Calculated properties

r2SCAN predicts that Hf$_{4}$Co$_{3}$Rh (R$\bar{3}$m) has an energy above hull of 19 meV/atom, a cohesive energy of 6.16 eV/atom, a states at Fermi level of 0.41 per eV per atom, an unenhanced Sommerfeld coefficient of 7.68 mJ/(mol K²), a density of 12.64 g/cm³ and a formation energy with spin-orbit coupling of -0.537 eV/atom.

r2SCAN gives Sr$_{2}$Cu$_{4}$ZnGe$_{3}$ (P$\bar{4}$m2) an energy above hull of 61 meV/atom, a cohesive energy of 3.57 eV/atom, a states at Fermi level of 0.44 per eV per atom, an unenhanced Sommerfeld coefficient of 10.3 mJ/(mol K²) and a density of 6.47 g/cm³.

r2SCAN gives Mn$_{4}$FeCo$_{10}$Si$_{5}$ (R$\bar{3}$m) an energy above hull of 0.0 meV/atom, a cohesive energy of 4.89 eV/atom, a states at Fermi level of 0.24 per eV per atom, an unenhanced Sommerfeld coefficient of 11.2 mJ/(mol K²) and a density of 7.66 g/cm³.

r2SCAN predicts that CaAuZn$_{3}$ (Cmcm) has an energy above hull of 38 meV/atom, a cohesive energy of 2.39 eV/atom, a states at Fermi level of 0.43 per eV per atom, an unenhanced Sommerfeld coefficient of 5.10 mJ/(mol K²), a density of 7.50 g/cm³ and a formation energy with spin-orbit coupling of -0.418 eV/atom.

r2SCAN gives Ti$_{6}$C$_{3}$ON$_{2}$ (C2/m) an energy above hull of 4 meV/atom, a cohesive energy of 6.94 eV/atom, a states at Fermi level of 0.32 per eV per atom, an unenhanced Sommerfeld coefficient of 9.0 mJ/(mol K²) and a density of 5.16 g/cm³.

r2SCAN predicts that Sc$_{2}$MgFeC (P4/mmm) has an energy above hull of 96 meV/atom, a cohesive energy of 4.68 eV/atom, a states at Fermi level of 0.32 per eV per atom, an unenhanced Sommerfeld coefficient of 3.75 mJ/(mol K²) and a density of 3.71 g/cm³.

r2SCAN predicts that ZrTi$_{2}$Au$_{6}$ (C2/m) has an energy above hull of 95 meV/atom, a cohesive energy of 4.40 eV/atom, a states at Fermi level of 0.62 per eV per atom, an unenhanced Sommerfeld coefficient of 13.23 mJ/(mol K²), a density of 14.22 g/cm³ and a formation energy with spin-orbit coupling of -0.475 eV/atom.

r2SCAN predicts that ZrNb$_{7}$ (R$\bar{3}$m) has an energy above hull of 46 meV/atom, a cohesive energy of 6.29 eV/atom, a states at Fermi level of 1.56 per eV per atom, an unenhanced Sommerfeld coefficient of 29.52 mJ/(mol K²) and a density of 8.29 g/cm³.